crystal  symmetry  theory  compression modulus [GPa]
Mo6Al4O15  #167  r2SCAN+U  213
AlGa4In2AsSb6  #8  PBEsol  51
SnInAu  #216  r²SCAN  73
ordered Zr3Se0.5S1.5  #38  PBEsol  105
In4NPAs2  P-42m  PBEsol  71
GaCuTa4  #97  MACE-MPA-0 (machine-learned potential)  184
Al2Ga2Mg3  #71  r²SCAN  59
SnIrSc  #216  r²SCAN  127
GaMgLa2  #123  r²SCAN  41
Sc15Rb4S21  #8  r²SCAN  44
PuBr2Cl2  #65  r2SCAN+D4  13
MnSn2B2O6  #12  r2SCAN+U+rVV10  36
ordered GeSe0.25S0.75  #2  r²SCAN  23
La3SbO7  #2  r²SCAN  142
Au2Pd3Mg  #65  r²SCAN  148
Fe4Pt4AlGa  P2/m  r²SCAN  187